At the r2SCAN level, Ni2FeS2 (C2, no. 5) shows a volume of the conventional unit cell (10 atoms) of 137.9 Å³.

According to vdW-DF2, Si7C (Pmm2, no. 25) has a volume of the conventional unit cell (8 atoms) of 146.8 Å³.

At the optB86b-vdW level, Y3Si2 (P4/mbm, no. 127) shows a volume of the conventional unit cell (10 atoms) of 233.7 Å³ and a volume per atom of 23.37 Å³.

At the r2SCAN level, MnGa (Cmcm, no. 63) shows a volume of the conventional unit cell (8 atoms) of 117.1 Å³.

According to r2SCANh, YAg8Al7O16 (P-3m1) has a volume of the conventional unit cell of 370.9 Å³ and a number of atoms in the cell of 32.

At the r2SCAN+U level, ZnTiMo(PO4)3 (R3c, no. 161) shows a volume of the conventional unit cell (hexagonal axes) of 1351 Å³ and a number of formula units Z of 6.

At the optB88-vdW level, NbWS3Se (Pm, no. 6) shows a volume of the conventional unit cell of 118.1 Å³ and a number of atoms in the cell of 6.

According to r2SCAN, PtS (P42/mmc, no. 131) has a volume of the conventional unit cell of 74.67 Å³ and a number of atoms in the cell of 4.

According to r2SCAN, V12NiSn3 (Pmmm) has a volume of the conventional unit cell of 238.4 Å³ and a number of formula units Z of 1.

According to r2SCAN, GeSiS4 (I-4, no. 82) has a volume of the conventional unit cell of 278.3 Å³, a number of atoms in the cell of 12 and a volume per atom of 23.19 Å³.

According to r2SCAN, CeZr5N8 (Pmn21, no. 31) has a volume of the conventional unit cell (28 atoms) of 363.4 Å³.

According to PBE, Na2LiAs (P63/mmc, no. 194) has a volume of the conventional unit cell of 176.3 Å³ and a number of atoms in the cell of 8.

At the r2SCAN level, GeSnC (Fdd2, no. 43) shows a volume of the conventional unit cell of 443.5 Å³ and a number of formula units Z of 8.

According to PET-MAD-S 1.6 (machine-learned potential), La2Au2Ga (P4/mbm, no. 127) has a volume of the conventional unit cell of 257.8 Å³ and a number of formula units Z of 2.

At the PBEsol level, wolframite-type ScTaO4 (P2/c, no. 13) shows a volume of the conventional unit cell of 139.2 Å³, a number of formula units Z of 2 and a volume per atom of 11.60 Å³.

According to vdW-DF2, Zr6NbBi (Amm2, no. 38) has a volume of the conventional unit cell of 388.8 Å³ and a number of formula units Z of 2.

At the PBE level, LiCaF3 (R-3c, no. 167) shows a volume of the conventional unit cell (hexagonal axes, 30 atoms) of 423.3 Å³.

At the r2SCAN level, CuZnO2 (P3m1, no. 156) shows a volume of the conventional unit cell of 138.2 Å³ and a number of atoms in the cell of 12.

At the LDA level, PbSiP2 (I-42d, no. 122) shows a volume of the conventional unit cell of 344.1 Å³, a number of formula units Z of 4 and a volume per atom of 21.51 Å³.

At the rev-vdW-DF2 level, BeBr2 (Pmc21, no. 26) shows a volume of the conventional unit cell of 145.7 Å³ and a number of formula units Z of 2.

According to RPBE, La2O2Te (I4/mmm) has a volume of the conventional unit cell of 233.2 Å³, a number of atoms in the cell of 10 and a volume per atom of 23.32 Å³.

According to r2SCAN+U, AlV2O4 (P4122, no. 91) has a volume of the conventional unit cell of 287.0 Å³, a number of formula units Z of 4 and a volume per atom of 10.25 Å³.

At the PBEsol level, BeCd3Te4 (Cm, no. 8) shows a volume of the conventional unit cell (Z = 2) of 491.8 Å³ and a volume per atom of 30.74 Å³.

According to mBEEF, ReB2 (R-3m, no. 166) has a volume of the conventional unit cell (hexagonal axes) of 157.1 Å³ and a number of atoms in the cell of 18.

At the r2SCAN level, LuMn2Ge2 (I4/mmm, no. 139) shows a volume of the conventional unit cell of 172.5 Å³ and a number of formula units Z of 2.

According to SevenNet-l3i5 (machine-learned potential), Ba2GaSn (Amm2) has a volume of the conventional unit cell of 308.5 Å³ and a number of formula units Z of 2.

According to r2SCAN, Co3Ni5Ge5Si3 (Pm, no. 6) has a volume of the conventional unit cell (16 atoms) of 201.5 Å³.

According to PBEsol, HfNiAuSi2 (I-4m2, no. 119) has a volume of the conventional unit cell of 148.9 Å³, a number of atoms in the cell of 10 and a volume per atom of 14.89 Å³.

According to HSE06, Mn4VPtC2 (Immm, no. 71) has a volume of the conventional unit cell of 158.4 Å³ and a number of formula units Z of 2.

According to HSE06, CsKO2Cl (Cm) has a volume of the conventional unit cell of 279.1 Å³, a number of atoms in the cell of 10 and a volume per atom of 27.91 Å³.

At the HSEsol level, Rb2UBr6 (P21/c, no. 14) shows a volume of the conventional unit cell (18 atoms) of 682.4 Å³.

According to PET-OMAD-S (machine-learned potential), Ga8N3Sb5 (P3m1) has a volume of the conventional unit cell (Z = 1) of 343.5 Å³ and a volume per atom of 21.47 Å³.